DFT results

According to PBEsol, B2 NiAl (space group Pm-3m) has a net moment of 0.00 μB per formula unit. At the r2SCAN+U level, orthorhombic Cs7Ni2F11 (space group Cmmm, No. 65) shows a magnetic moment of 0.00 μB/formula unit. At the r2SCAN level, monoclinic WCuSi2 (space group P2_1, No. 4) shows a net moment of 0.00 μB/formula unit. According to PBE, orthorhombic CeMn2B6 (space group Immm, No. 71) has a net moment of 0.00 μB/formula unit. According to r2SCAN, hexagonal Li2IrCu (space group P-6m2, No. 187) has a net moment of 0.00 μB/formula unit. According to r2SCAN, hexagonal FeOs3 (space group P6_3/mmc, No. 194) has a net moment per formula unit of 0.00 μB. At the r2SCAN level, orthorhombic CsSc2Zr2N5 (space group Cmmm, No. 65) shows a magnetic moment of 0.00 μB per formula unit. According to r2SCAN+U+rVV10, GeW2O7 (space group C2/c) has a total magnetic moment per formula unit of 0.00 μB. At the r2SCAN level, orthorhombic Sc3P (space group Pnma, No. 62) shows a total magnetic moment of 0.00 μB/formula unit. According to BEEF-vdW, tetragonal CeC2 (space group I4/mmm) (remark: in its own antiferromagnetic order) has a total spin moment per formula unit of 0.00 μB. At the r2SCAN level, monoclinic Mg2ZnNi3O6 (space group C2/m, No. 12) shows a net magnetic moment per formula unit of 2.00 μB. At the r2SCAN level, monoclinic SrSc2S4 (space group P2/m, No. 10) shows a total spin moment of 0.00 μB/formula unit. At the r2SCAN level, triclinic Y8O10(O2)F2 (space group P-1, No. 2) shows a net magnetic moment of 0.00 μB per formula unit. At the r2SCAN level, Ni27Bi15S16 (space group Pm) shows a net moment of 0.00 μB/formula unit. At the r2SCAN+U level, Lu2MoO6 (space group C2/c) shows a magnetic moment per formula unit of 0.00 μB. According to r2SCAN+rVV10, monoclinic CaCu3(OH)6Cl2 (space group C2, No. 5) (remark: the magnetic order is undecided) has a total magnetic moment of 0.00 μB/formula unit. At the r2SCAN level, tetragonal Li9Sn (space group I4_1/a, No. 88) shows a magnetic moment of 0.00 μB/formula unit. At the r2SCAN level, tetragonal PbAu8In7Se16 (space group P-4, No. 81) shows a total spin moment of 0.00 μB/formula unit. According to PBEsol, monoclinic CrFe2Pd8 (space group C2/m, No. 12) (remark: not the ground state) has a net moment of 10.90 μB/formula unit. According to r2SCAN+U+rVV10, CuMg3O4 (space group P4122) has a net moment of 0.00 μB/formula unit. At the LDA level, rhombohedral CoPbF6 (space group R-3, No. 148) (remark: other calculations of this phase find no net moment) shows a magnetic moment of 3.22 μB per formula unit. According to r2SCAN, monoclinic Li3CeBi2S6 (space group C2/m, No. 12) has a magnetic moment of 1.00 μB/formula unit. According to r2SCAN, tetragonal ScCo4Al8 (space group I4/mmm, No. 139) (remark: the magnetic order is undecided) has a total spin moment of 0.00 μB/formula unit. According to r2SCAN, tetragonal BaNiPH (space group P4/mmm, No. 123) has a magnetic moment of 0.00 μB per formula unit. At the HSE03 level, tetragonal HfMn2Cu3 (space group P4/mmm, No. 123) (remark: doubtful: it relaxed to a cell whose proportions differ from the given one's by over 8%; another spin order may be lower) shows a total magnetic moment of 0.59 μB per formula unit. At the r2SCAN level, tetragonal BaIr2B2 (space group I4/mmm, No. 139) shows a total spin moment of 0.00 μB per formula unit. At the r2SCAN+rVV10 level, rhombohedral Zn2InSbO6 (space group R3, No. 146) shows a total magnetic moment of 0.00 μB/formula unit. At the r2SCAN level, tetragonal CoPtPdNi5 (space group P4/mmm, No. 123) (remark: another spin order may be lower) shows a net magnetic moment of 6.37 μB/formula unit. At the r2SCAN level, cubic Ir7Al (space group Fm-3m, No. 225) shows a total magnetic moment per formula unit of 0.00 μB. At the r2SCAN+U level, triclinic CuCd2(PO4)2 (space group P-1, No. 2) (remark: the magnetic order is undecided) shows a magnetic moment per formula unit of 0.00 μB. At the PBEsol level, half-Heusler DyPdBi (remark: not the ground state) shows a net magnetic moment of 4.85 μB per formula unit. At the r2SCAN+U level, monoclinic MnRhO4 (space group P2_1/c, No. 14) (remark: the magnetic order is undecided) shows a total magnetic moment of 2.00 μB/formula unit.